We ran r2SCAN+rVV10 on Rb2SrCaCl6 [P21/c] and found that its energy above the hull (EAH) is 19 meV atom⁻¹, its cohesive energy of the solid is 4.02 eV/atom and its mass per unit volume is 2.74 g cm⁻³.
We ran r2SCAN+rVV10 on monoclinic KPbHgCl5 [C2/c] and found that its energy above the hull (EAH) is 80 meV atom⁻¹, its cohesive energy of the solid is 2.80 eV/atom, its mass per unit volume is 4.09 g cm⁻³ and its E_form (SOC) is -1.340 eV/atom.
When triclinic Gd3AuO6 [P-1] is calculated with r²SCAN, the energy above the hull (EAH) is 0.0 meV atom⁻¹, the cohesive energy of the solid is 6.16 eV/atom, the mass per unit volume is 9.01 g cm⁻³ and the E_form (SOC) is -2.914 eV/atom.
We ran r2SCAN+U+rVV10 on hohmannite (Fe2O(SO4)2·8H2O) [P-1] and found that its energy above the hull (EAH) is 4 meV atom⁻¹ and its mass per unit volume is 2.35 g cm⁻³. Measurements on Fe2O(SO4)2·8H2O (P-1) find a density of 2.2 g/cm³ (hohmannite, triclinic, specific gravity of mineral).
When monoclinic C10H6ClNO [P2_1/c] is calculated with r2SCAN+rVV10, the energy above the hull (EAH) is 314 meV atom⁻¹, the cohesive energy of the solid is 5.34 eV/atom and the mass per unit volume is 1.66 g cm⁻³.
We ran r²SCAN on orthorhombic Rb2ReO2F4 [Cmc2_1] and found that its energy above the hull (EAH) is 0.0 meV atom⁻¹, its cohesive energy of the solid is 4.58 eV/atom, its mass per unit volume is 5.12 g cm⁻³ and its E_form (SOC) is -2.546 eV/atom.
We ran r2SCAN+rVV10 on monoclinic BiCl (bismuth monochloride) [C2/m] and found that its energy above the hull (EAH) is 40 meV atom⁻¹, its cohesive energy of the solid is 2.71 eV/atom, its mass per unit volume is 6.51 g cm⁻³ and its E_form (SOC) is -0.743 eV/atom. When BiCl (phase not stated) is measured, the formation enthalpy is -131 kJ/mol (298 K).
We ran r2SCAN+rVV10 on WMoSe2S2 [P3m1] and found that its energy above the hull (EAH) is 29 meV atom⁻¹, its cohesive energy of the solid is 5.13 eV/atom, its mass per unit volume is 7.19 g cm⁻³ and its E_form (SOC) is -0.793 eV/atom.
We ran r2SCAN+U+rVV10 on NaTlWCl6 [P-31c] and found that its energy above the hull (EAH) is 61 meV atom⁻¹ and its mass per unit volume is 3.94 g cm⁻³.
When La2AcO4Br [P4/mmm] is calculated with r²SCAN, the energy above the hull (EAH) is 44 meV atom⁻¹, the cohesive energy of the solid is 6.51 eV/atom, the mass per unit volume is 6.46 g cm⁻³ and the E_form (SOC) is -3.496 eV/atom.
When monoclinic Sr8AgN2 [C2/m] is calculated with r2SCAN+rVV10, the energy above the hull (EAH) is 137 meV atom⁻¹, the cohesive energy of the solid is 2.88 eV/atom and the mass per unit volume is 2.90 g cm⁻³.
When monoclinic Fr2HgI4 [P2_1/m] is calculated with r2SCAN+rVV10, the energy above the hull (EAH) is 0.0 meV atom⁻¹, the mass per unit volume is 5.65 g cm⁻³ and the E_form (SOC) is -1.163 eV/atom.
When scheelite cerium niobate is calculated with r2SCAN+U, the energy above the hull (EAH) is 0.0 meV atom⁻¹ and the mass per unit volume is 5.94 g cm⁻³.
When monoclinic Ba2B2O5 (barium pyroborate) [P2_1/c] is calculated with r²SCAN, the energy above the hull (EAH) is 4 meV atom⁻¹, the cohesive energy of the solid is 6.38 eV/atom and the mass per unit volume is 4.38 g cm⁻³.
When monoclinic C12H9Cl2CuN3S [Cc] is calculated with r2SCAN+rVV10, the energy above the hull (EAH) is 274 meV atom⁻¹, the cohesive energy of the solid is 4.99 eV/atom and the mass per unit volume is 1.96 g cm⁻³.
We ran r2SCAN+rVV10 on triclinic Re2Se3S [P-1] and found that its energy above the hull (EAH) is 0.0 meV atom⁻¹, its cohesive energy of the solid is 5.05 eV/atom, its mass per unit volume is 8.72 g cm⁻³ and its E_form (SOC) is -0.491 eV/atom.